Computed values

Pd3InSi4 in P6/mmm / r2SCAN / E_form: -0.10 eV atom⁻¹
LiAgMg3Ge2S8 in P-4 / r2SCAN / E_form: -0.99 eV atom⁻¹